Simulation summary

r²SCAN predicts that Y2Pd4AlSn3 [P-4m2] has an unscreened free-electron (Drude) plasma energy of 4.82 eV, a lowest principal unscreened plasma frequency of 3.94 eV, a position of the lowest plasmon resonance of 13.48 eV, a plasmonic figure of merit −ε′/ε″ at 633 nm of 0.44, a solar absorptance of an opaque sample of 40 % and a visible light transmittance of a 10 nm film of 40 %.

r²SCAN gives Mn2CrGe [F-43m] an unscreened free-electron (Drude) plasma energy of 3.80 eV, a position of the lowest plasmon resonance of 16.22 eV, a solar absorptance of an opaque sample of 51 %, a visible light transmittance of a 10 nm film of 33 % and a mean imaginary part of the interband dielectric function from 800 to 2500 nm of 22.

r²SCAN+rVV10 gives Ba2GaSbAs [P21/m] an unscreened free-electron (Drude) plasma energy of 2.29 eV, a lowest principal unscreened plasma frequency of 0.70 eV, a position of the lowest plasmon resonance of 10.98 eV, a solar absorptance of an opaque sample of 66 %, a visible light transmittance of a 10 nm film of 50 % and a width of the photon-energy range with hyperbolic dispersion of 0.37 eV.

r²SCAN+U predicts that BaNd2Mn2O7 [I4/mmm] has an unscreened free-electron (Drude) plasma energy of 2.28 eV, a lowest principal unscreened plasma frequency of 0.35 eV, a position of the lowest plasmon resonance of 11.36 eV, a solar absorptance of an opaque sample of 75 %, a visible light transmittance of a 10 nm film of 85 % and a width of the photon-energy range with hyperbolic dispersion of 0.69 eV.

r²SCAN gives Mg12Pd6Ga [R-3] an unscreened free-electron (Drude) plasma energy of 4.62 eV, a lowest principal unscreened plasma frequency of 4.50 eV, a position of the lowest plasmon resonance of 10.83 eV, a plasmonic figure of merit −ε′/ε″ at 633 nm of 1.1, a solar absorptance of an opaque sample of 25 % and a visible light transmittance of a 10 nm film of 35 %.

r²SCAN predicts that YbAuIn [P-62m] has an unscreened free-electron (Drude) plasma energy of 3.59 eV, a lowest principal unscreened plasma frequency of 3.14 eV, a position of the lowest plasmon resonance of 12.31 eV, a plasmonic figure of merit −ε′/ε″ at 633 nm of 0.35, a solar absorptance of an opaque sample of 37 % and a visible light transmittance of a 10 nm film of 25 %.

r²SCAN predicts that Ni2Cu3Zn3 [P-62m] has an unscreened free-electron (Drude) plasma energy of 6.10 eV, a lowest principal unscreened plasma frequency of 6.00 eV, a position of the lowest plasmon resonance of 12.02 eV, a plasmonic figure of merit −ε′/ε″ at 633 nm of 0.38, a solar absorptance of an opaque sample of 33 % and a visible light transmittance of a 10 nm film of 27 %.

r²SCAN+rVV10 predicts that ScTe5 [Cmcm] has an unscreened free-electron (Drude) plasma energy of 3.75 eV, a lowest principal unscreened plasma frequency of 0.39 eV, a position of the lowest plasmon resonance of 17.32 eV, a plasmonic figure of merit −ε′/ε″ at 633 nm of 0.30 and a solar absorptance of an opaque sample of 49 %.

r²SCAN predicts that Er5Tl3 [I4/mcm] has an unscreened free-electron (Drude) plasma energy of 1.39 eV, a lowest principal unscreened plasma frequency of 1.30 eV, a position of the lowest plasmon resonance of 11.60 eV, a plasmonic figure of merit −ε′/ε″ at 633 nm of 0.38, a solar absorptance of an opaque sample of 46 % and a visible light transmittance of a 10 nm film of 43 %.

r²SCAN gives Mg2ZnIn8 [P4/mmm] an unscreened free-electron (Drude) plasma energy of 7.63 eV, a lowest principal unscreened plasma frequency of 7.30 eV, a position of the lowest plasmon resonance of 11.26 eV, a plasmonic figure of merit −ε′/ε″ at 633 nm of 2.2, a solar absorptance of an opaque sample of 12 % and a visible light transmittance of a 10 nm film of 14 %.

r²SCAN predicts that Ba2Mg6CuZn [Fm-3m] has an unscreened free-electron (Drude) plasma energy of 3.24 eV, a position of the lowest plasmon resonance of 9.64 eV, a plasmonic figure of merit −ε′/ε″ at 633 nm of 0.10, a solar absorptance of an opaque sample of 43 %, a visible light transmittance of a 10 nm film of 23 % and a mean imaginary part of the interband dielectric function from 800 to 2500 nm of 24.

r²SCAN predicts that SrPt [P6_3/mmc] has an unscreened free-electron (Drude) plasma energy of 3.44 eV, a lowest principal unscreened plasma frequency of 2.36 eV, a position of the lowest plasmon resonance of 7.99 eV, a solar absorptance of an opaque sample of 56 %, a visible light transmittance of a 10 nm film of 60 % and a width of the photon-energy range with hyperbolic dispersion of 0.00 eV.

r²SCAN predicts that YScPt4Ga2 [P-6m2] has an unscreened free-electron (Drude) plasma energy of 4.72 eV, a lowest principal unscreened plasma frequency of 3.50 eV, a position of the lowest plasmon resonance of 13.08 eV, a plasmonic figure of merit −ε′/ε″ at 633 nm of 0.11, a solar absorptance of an opaque sample of 41 % and a visible light transmittance of a 10 nm film of 33 %.

r²SCAN gives Fe5B3 [I4/mcm] an unscreened free-electron (Drude) plasma energy of 4.45 eV, a lowest principal unscreened plasma frequency of 4.24 eV, a plasmonic figure of merit −ε′/ε″ at 633 nm of 0.04, a solar absorptance of an opaque sample of 40 %, a visible light transmittance of a 10 nm film of 24 % and a mean imaginary part of the interband dielectric function from 800 to 2500 nm of 39.

r²SCAN predicts that TiV2Ni [P4mm] has an unscreened free-electron (Drude) plasma energy of 3.32 eV, a lowest principal unscreened plasma frequency of 3.17 eV, a position of the lowest plasmon resonance of 15.32 eV, a plasmonic figure of merit −ε′/ε″ at 633 nm of 0.19, a solar absorptance of an opaque sample of 37 % and a visible light transmittance of a 10 nm film of 20 %.

r²SCAN gives Sc3Pd2Ga [P4/mmm] an unscreened free-electron (Drude) plasma energy of 4.89 eV, a lowest principal unscreened plasma frequency of 3.94 eV, a position of the lowest plasmon resonance of 12.36 eV, a plasmonic figure of merit −ε′/ε″ at 633 nm of 0.27, a solar absorptance of an opaque sample of 43 % and a visible light transmittance of a 10 nm film of 39 %.

r²SCAN gives V2Mo3Cr [Cmmm] an unscreened free-electron (Drude) plasma energy of 6.96 eV, a lowest principal unscreened plasma frequency of 6.80 eV, a position of the lowest plasmon resonance of 11.16 eV, a plasmonic figure of merit −ε′/ε″ at 633 nm of 0.02, a solar absorptance of an opaque sample of 34 % and a visible light transmittance of a 10 nm film of 14 %.

r²SCAN gives Ca2MgScS4 [P2/m] an unscreened free-electron (Drude) plasma energy of 3.20 eV, a lowest principal unscreened plasma frequency of 2.90 eV, a position of the lowest plasmon resonance of 1.50 eV, a transparency bandwidth above the plasmon resonance of 2.36 eV, a solar absorptance of an opaque sample of 72 % and a visible light transmittance of a 10 nm film of 90 %.

r²SCAN predicts that Pt2CuZn4 [P21/c] has an unscreened free-electron (Drude) plasma energy of 6.06 eV, a lowest principal unscreened plasma frequency of 4.63 eV, a position of the lowest plasmon resonance of 14.75 eV, a plasmonic figure of merit −ε′/ε″ at 633 nm of 0.62, a solar absorptance of an opaque sample of 33 % and a visible light transmittance of a 10 nm film of 32 %.

r²SCAN predicts that LaAg3Al2 [P6/mmm] has an unscreened free-electron (Drude) plasma energy of 4.49 eV, a lowest principal unscreened plasma frequency of 4.04 eV, a position of the lowest plasmon resonance of 10.47 eV, a plasmonic figure of merit −ε′/ε″ at 633 nm of 0.35, a solar absorptance of an opaque sample of 39 % and a visible light transmittance of a 10 nm film of 32 %.

r²SCAN gives HfZrPt4Al2 [P-6m2] an unscreened free-electron (Drude) plasma energy of 4.20 eV, a lowest principal unscreened plasma frequency of 2.76 eV, a position of the lowest plasmon resonance of 14.29 eV, a solar absorptance of an opaque sample of 53 %, a visible light transmittance of a 10 nm film of 37 % and a width of the photon-energy range with hyperbolic dispersion of 0.18 eV.

r²SCAN predicts that Ca3IrN3 [P63/m] has an unscreened free-electron (Drude) plasma energy of 1.61 eV, a lowest principal unscreened plasma frequency of 1.14 eV, a position of the lowest plasmon resonance of 12.22 eV, a solar absorptance of an opaque sample of 74 %, a visible light transmittance of a 10 nm film of 69 % and a width of the photon-energy range with hyperbolic dispersion of 0.26 eV.

r²SCAN gives Gd3NiSi2 [Pnma] an unscreened free-electron (Drude) plasma energy of 1.71 eV, a lowest principal unscreened plasma frequency of 0.93 eV, a position of the lowest plasmon resonance of 14.52 eV, a solar absorptance of an opaque sample of 52 %, a visible light transmittance of a 10 nm film of 30 % and a width of the photon-energy range with hyperbolic dispersion of 0.00 eV.

r²SCAN predicts that Au3In2Ge [Cmc21] has an unscreened free-electron (Drude) plasma energy of 6.23 eV, a lowest principal unscreened plasma frequency of 5.66 eV, a position of the lowest plasmon resonance of 10.40 eV, a plasmonic figure of merit −ε′/ε″ at 633 nm of 1.4, a solar absorptance of an opaque sample of 18 % and a visible light transmittance of a 10 nm film of 18 %.